First-principles data

Calculations on monoclinic Mo6Al [C2/m, monoclinic] with GGA-PBEsol yield a volume of the unit cell of 212.8 Å³ and a number of formula units Z of 2. With GGA-PBEsol, we obtain for monoclinic Cu2Ba4Sb3P [Cm, monoclinic] a cell volume (20 atoms) of 632.2 Å³. With r²SCAN+D3(BJ), we obtain for orthorhombic NbTaSe [Imma, orthorhombic] a cell volume V of 448.7 Å³ and a number of atoms in the cell of 24. With GGA-PBEsol, we obtain for Zn5S3Se2 [R3m] a cell volume (hexagonal axes) of 612.0 Å³, a number of formula units Z of 3 and a volume per atom of 20.40 Å³. Calculations on monoclinic Pu4Sb2AsN2 [C2/m, monoclinic] with r²SCAN yield a volume of the conventional unit cell (18 atoms) of 416.7 Å³. With r²SCAN, we obtain for lanthanum hafnium oxide pyrochlore a volume of the unit cell of 1240 Å³, a number of formula units Z of 8 and a volume per atom of 14.09 Å³. With GGA-PBEsol, we obtain for tetragonal Cr2BaAs2 [I4/mmm, tetragonal] (remark: not the ground state) a volume of the unit cell of 204.4 Å³ and a number of atoms in the cell of 10. With r²SCAN, we obtain for tetragonal SnCs2Cl2At2 [I4/mmm, tetragonal] a cell volume V of 618.2 Å³ and a number of atoms in the cell of 14. Calculations on hexagonal ReWS4 [P-6m2, hexagonal] with rev-vdW-DF2 yield a unit cell volume (6 atoms) of 107.0 Å³ and a volume per atom of 17.84 Å³. Calculations on tetragonal V5GeB2 [I4/mcm, tetragonal] with r²SCAN yield a unit cell volume of 362.2 Å³, a number of atoms in the cell of 32 and a volume per atom of 11.32 Å³. Calculations on orthorhombic MgBaTe2O7 [Ama2, orthorhombic] with HSE yield a cell volume V (Z = 4) of 625.7 Å³. Calculations on trigonal In3BN3P [P3m1, trigonal] with GGA-PBEsol yield a conventional cell volume (Z = 1) of 117.3 Å³. Calculations on tetragonal Ti3ScAs2 [I4mm, tetragonal] with r²SCAN yield a cell volume V of 202.7 Å³, a number of formula units Z of 2 and a volume per atom of 16.89 Å³. Calculations on monoclinic Ti2MnO5 [C2/c, monoclinic] with r²SCAN yield a cell volume V (Z = 4) of 348.5 Å³. Calculations on wurtzite InSb [P63mc] with r²SCAN+SOC yield a cell volume V (4 atoms) of 140.9 Å³. With PET-OMat-S (machine-learned potential), we obtain for tetragonal NiLaBN [P4/nmm, tetragonal] a conventional cell volume (Z = 2) of 104.4 Å³.